r²SCAN predicts that DyPdPb in P-62m has a shear modulus of elasticity of 41 GPa and a modulus of elasticity of 108 GPa.